Calculated properties

[HSE06] O12WY6 [R-3, rhombohedral]: theoretical least direct gap = 4.63 eV
[r²SCAN] Ga2In8Mg [Cmmm, orthorhombic]: interband ε2 (0.5 eV) = 212, interband ε2 (0.75 eV) = 134, interband ε2 (1 eV) = 78, interband ε2 (1.25 eV) = 52, interband ε2 (1.5 eV) = 33, interband ε2 (2 eV) = 16
[r²SCAN] Bi2MgO6Pt [P2_1/c, monoclinic]: energy above hull = 20 meV/atom, cohesive energy = 4.34 eV/atom, density = 9.68 g/cm³, formation energy with spin-orbit coupling = -1.357 eV/atom
[LDA] Br6TeTl2 [P4/mnc, tetragonal]: formation energy = -0.55 eV/atom
[PBEsol] MoRu12 [Im-3, cubic], +0.75% biaxial strain in the (001) plane: density of states within about 0.4 eV of the Fermi level = 1.117 states/eV per atom, energy relative to the unstrained cell = 2.337 meV/atom, mean in-plane stress, positive in tension = 4.054 GPa
[r²SCAN] IrPdRe6 [P-6m2, hexagonal]: colour CIELAB (L*) = 79, colour CIELAB (a*) = 1, colour CIELAB (b*) = -3, colour CIELAB (C*) = 4
[r²SCAN + spin-orbit coupling] orthorhombic MgN2Sn, n-type conduction: Seebeck coefficient at 300 K (doping 1e+18 per cm³) = -278 μV/K, Seebeck coefficient at 300 K (doping 1e+19 per cm³) = -110 μV/K, Seebeck coefficient at 300 K (doping 1e+20 per cm³) = -30 μV/K
[r²SCAN + spin-orbit coupling] Cu2In2S6Si [Cc, monoclinic], valence-band holes (remark: The undoped crystal's own electrons and holes change the coefficient by 10 μV/K or more up to 10¹⁸ per cm³ at 600 K and up to 10¹⁹ at 900 K, and the second set's often at heavier doping and lower temperature too. Those values, of which some even have their sign reversed, hang on the gap, and on giving electrons and holes the same relaxation time. r2SCAN usually makes a gap too narrow. HSE06 gives these bands a gap of 1.69 eV): highest power factor over relaxation time (300 K) = 9.2 ×10¹⁰ W/(m K² s), highest power factor over relaxation time (600 K) = 17 ×10¹⁰ W/(m K² s), highest power factor over relaxation time (900 K) = 20 ×10¹⁰ W/(m K² s)
[r²SCAN] AgPb3Sc5 [P6_3/mcm, hexagonal], (10-10) facet: surface energy = 0.93 J/m2
[r²SCAN+rVV10] La6MnTe2 [P-62m, hexagonal]: log moment slope with log volume = 1.83, hydrostatic bulk modulus = 40.5 GPa
[PBEsol] BiBr6CsLi2 [R-3, rhombohedral], +1% biaxial strain in the (10-10) plane: lowest optical phonon at the zone centre (negative if imaginary) = 29.94 cm⁻¹, mean electronic relative permittivity = 3.300, long-wavelength refractive index (mean over directions) = 1.817
[HSE06] IrO6ScSr2 [C2/m, monoclinic]: theoretical band gap = 0.55 eV